Calculations on hexagonal dipalladium silicide with AM05 yield a unit cell volume of 124.3 Å³, a number of atoms in the cell of 9 and a volume per atom of 13.81 Å³.
Calculations on LiNO3 (lithium nitrate) [R-3c] with DFT-PBEsol yield a volume of the unit cell (hexagonal axes) of 283.4 Å³ and a number of atoms in the cell of 30.
Calculations on MgOSc2Y [P4/mmm] with DFT-r2SCAN yield a unit cell volume of 97.60 Å³ and a number of formula units Z of 1.
With DFT-HSE06, we obtain for MgCdS2 [P3m1] a volume of the conventional unit cell of 96.36 Å³ and a number of atoms in the cell of 4.